{"compound": "CsMgBeI5", "space_group": "P1", "method": "TASK", "remark": "doubtful", "electron band mass [m_e]": 1.30}
{"compound": "K3CeBi2Se6", "space_group": "C2/m", "method": "r²SCAN+rVV10", "electron band mass [m_e]": 1.20}
{"compound": "MgNiSiO4", "space_group": "Pnma", "method": "r²SCAN+U", "electron band mass [m_e]": 8.20}
{"compound": "Ag2MgScF7", "space_group": "Imm2", "method": "DFT (r2SCAN)", "electron band mass [m_e]": 0.62}
{"compound": "SrCuZn(PO4)2", "space_group": "P-1", "method": "DFT (r2SCAN)", "electron band mass [m_e]": 28.00}
{"compound": "RbK2PdF6", "space_group": "P21/c", "method": "DFT (r2SCAN)", "electron band mass [m_e]": 9.80}
{"compound": "Na2TlSbCl6", "space_group": "R3", "method": "r²SCAN+rVV10", "electron band mass [m_e]": 2.50}
{"compound": "CaZnTeO5", "space_group": "C2/c", "method": "DFT (r2SCAN)", "electron band mass [m_e]": 0.39}
{"compound": "Bi2Sb4Se9", "space_group": "P-1", "method": "r²SCAN+D3(BJ)", "electron band mass [m_e]": 0.14}
{"compound": "RbYTlInI6", "space_group": "R3", "method": "DFT (r2SCAN)", "remark": "doubtful", "electron band mass [m_e]": 1.89}
{"compound": "RbMgAlCl6", "space_group": "P-31c", "method": "r²SCAN+rVV10", "electron band mass [m_e]": 0.52}
{"compound": "C7H12N4O5", "space_group": "P21", "method": "r²SCAN+rVV10", "electron band mass [m_e]": 39.00}